At the PBEsol level, Ti5Re2Mo in Pmm2 shows a conventional cell volume (8 atoms) of 124.1 Å³ and a volume per atom of 15.51 Å³. According to r2SCAN, SrAl3 in P63/mmc has a unit cell volume (8 atoms) of 194.4 Å³. According to HSE06+D3, C16H4F6P2Te2 in P-1 has a unit cell volume (Z = 1) of 414.6 Å³. At the LDA level, IrSb2 in Fm-3m shows a volume of the conventional unit cell (12 atoms) of 264.2 Å³ and a volume per atom of 22.02 Å³. According to HSE06+D3, tantalum oxydichloride in C2/m has a cell volume V of 310.2 Å³, a number of atoms in the cell of 16 and a volume per atom of 19.39 Å³. According to LDA, GaAlPAs in R3m has a unit cell volume (hexagonal axes) of 252.2 Å³ and a number of formula units Z of 3. According to PBE, α-Zr in P63/mmc has a unit cell volume (2 atoms) of 46.53 Å³. At the PET-MAD-S 1.6 (machine-learned potential) level, Hf2NbTaTiC5 in Imm2 shows a unit cell volume of 229.0 Å³ and a number of formula units Z of 2. At the PET-OMat-S (machine-learned potential) level, Mg2ScSn3 in Cmmm shows a volume of the unit cell of 280.0 Å³ and a number of atoms in the cell of 12. At the PET-OMAD-S (machine-learned potential) level, Sn3PbSe4 in Pm-3m shows a unit cell volume (8 atoms) of 214.8 Å³. At the PET-OMat-S (machine-learned potential) level, NbRh4Al in F-43m shows a unit cell volume (Z = 4) of 373.1 Å³. According to PET-OMat-S (machine-learned potential), LaAuGa6 in P4/mmm has a cell volume (Z = 1) of 163.3 Å³. According to r2SCAN, Cs2SrMg2S4 in C2/m has a volume of the unit cell (Z = 2) of 537.8 Å³ and a volume per atom of 29.88 Å³. At the r2SCAN level, nickel titanium trioxide in R3c shows a unit cell volume (hexagonal axes) of 300.2 Å³, a number of formula units Z of 6 and a volume per atom of 10.01 Å³. According to r2SCAN+rVV10, Rb2Li2PuSe4 in C2/m has a cell volume of 486.7 Å³ and a number of formula units Z of 2. According to LDA, CsNaS in P6_3/mmc has a unit cell volume (6 atoms) of 177.1 Å³.